Simulation summary

Q: What does r2SCAN+rVV10 give for Fm-3m SrF2(111) on graphene (remark: this method missed its lab check)?
A: The out-of-plane ε_∞ of the film is 2.18.